* KAg2VO4 (C2/c, monoclinic): r²SCAN+rVV10 energy of the next band above the CBM at the same k-point, relative to the CBM 0.68 eV, smallest energy separation to the next band among states near the valence band maximum 0.33 eV, effective hole mass m_h* along the direction of smallest mass 1.13 m_0, effective hole mass m_h* along the direction of largest mass 2.92 m_0, splitting between the spin-up and spin-down valence band maxima 0.00 eV, splitting between the top two valence bands at the VBM 0.68 eV
* HgCdAsBr (Pmma, orthorhombic): r²SCAN+rVV10 energy of the next band above the CBM at the same k-point, relative to the CBM 0.97 eV, smallest energy separation to the next band among states near the valence band maximum 0.00 eV, effective hole mass m_h* along the direction of smallest mass 0.19 m_0, effective hole mass m_h* along the direction of largest mass 6.67 m_0, splitting between the spin-up and spin-down valence band maxima 0.00 eV, splitting between the top two valence bands at the VBM 0.20 eV